Simulation summary

We ran r²SCAN+rVV10 on trigonal YSiTe₃ [P3̄1m] and found that its isochoric heat capacity (50 K) is 54.5 J/(mol K), its isochoric heat capacity (100 K) is 87.5 J/(mol K), its isochoric heat capacity (200 K) is 109.5 J/(mol K), its isochoric heat capacity (298 K) is 117.0 J/(mol K), its isochoric heat capacity (600 K) is 122.5 J/(mol K) and its isochoric heat capacity (1000 K) is 124.0 J/(mol K).
We ran DFT-r2SCAN on orthorhombic AlAu₅Mg₂ [Pbam] and found that its energy above hull is 6 meV/atom, its cohesive energy is 3.48 eV/atom, its states at Fermi level is 0.25 per eV per atom, its unenhanced Sommerfeld coefficient is 4.72 mJ/(mol K²), its density is 12.95 g/cm³ and its formation energy with spin-orbit coupling is -0.478 eV/atom.